Simulation summary

r2SCAN predicts that CdMg2O4Zn [R-3m] (under an applied pressure of 5 GPa) has a relative volume change of -2.764 %.

r2SCAN+U gives Ba4ScPu3O12 [C2/m] a nearest-neighbour Pu–O distance of 2.13 Å, a nearest-neighbour Sc–O distance of 2.14 Å and a nearest-neighbour Ba–O distance of 2.71 Å.

r2SCAN predicts that AuTc2Zr3 [P4/mmm] has an interband part of Im ε(ω) at a photon energy of 3 eV of 24 and an interband part of Im ε(ω) at a photon energy of 5 eV of 12.

HSE06 predicts that the P(2p3/2) photoemission peak of CdInPS [R3m] has a core-electron binding energy (CEBE) measured from the VB top of 127.50 eV.

r2SCAN gives Bi4ClO8Ta [P4/mmm] an O 2p electron count per atom (filled states) of 5.0, an oxygen 2p band centre (filled states only, valence band top at zero) of -2.74 eV, a Cl 3p electron count per atom (filled states) of 5.6 and a chlorine 3p band centre (filled states only, valence band top at zero) of -2.67 eV.

r2SCAN predicts that Mg2Pt8Sb [P4/mmm] has a real part of the dielectric constant at a wavelength of 633 nm of -14 and an imaginary permittivity ε″ at 633 nm of 31.

r2SCAN predicts that a (110)-oriented F6LaSc surface [Fm-3m] (top layer 2 F, then LaScF2, from the bulk band edges) has a surface electron affinity χ of 2.6 eV.

r2SCAN+rVV10 gives AsBi2La4S [Imma] a centre of gravity of the occupied Bi 6p states with respect to the Fermi energy of -2.02 eV, an As 4s electron count per atom (filled states) of 1.5, a centre of gravity of the occupied As 4s states with respect to the Fermi energy of -10.44 eV, an As 4p electron count per atom (filled states) of 3.8, a centre of gravity of the occupied As 4p states with respect to the Fermi energy of -2.56 eV and a S 3p electron count per atom (filled states) of 4.6.

r2SCAN predicts that YFeRuP2 [I-4m2] has a CIELAB lightness L* of 72, a CIE 1976 a* coordinate of 2, a color parameter b* of 3 and a metric chroma C*ab of 4.

r2SCAN gives MgTi2Se4 [C2/m] an atomic volume of 21 Å³ per atom.

r2SCAN gives CoLa6Sn2 [Fm-3m] a CIELAB lightness L* of 73, a CIE 1976 a* coordinate of 8, a color parameter b* of -7 and a metric chroma C*ab of 10.

r2SCAN gives Ca2MnPd9 [P4/mmm] an atomic volume of 16 Å³ per atom.